First-principles data

Formula & Space group & Case & Functional & Result \\
\hline
SrMgCu & Immm, no. 71 & - & r²SCAN & σ$_{abs}$/V for a small spherical nanoparticle in water at λ = 400–700 nm 33 μm²/μm³; σ$_{abs}$/V for a small spherical nanoparticle in water at λ = 700–1350 nm 4.6 μm²/μm³ \\
CrHfNbO6 & P42nm & at 600 K & r2SCAN+U & single-grain lattice thermal conductivity κ$_{l}$ (a axis, 100 nm grain) 3.0 W/mK; phonon thermal conductivity in the b direction inside one 100 nm grain 3.0 W/mK; κ$_{L}$ ∥ c (within one 100 nm grain) 3.3 W/mK \\
ordered Ba$_{0.5}$Sr$_{0.5}$ & P$\bar{6}$m2, no. 187 & - & r²SCAN & ε$_{1}$ at 633 nm -1.7; ε$_{2}$ at 633 nm 13 \\
YMgGa & P$\bar{6}$2m, no. 189 & negative charge carriers (e⁻) & HSE06+SOC & maximum PF/τ at 300 K 3.3 ×10¹⁰ W/(m K² s); maximum PF/τ at 600 K 12 ×10¹⁰ W/(m K² s); maximum PF/τ at 900 K 20 ×10¹⁰ W/(m K² s) \\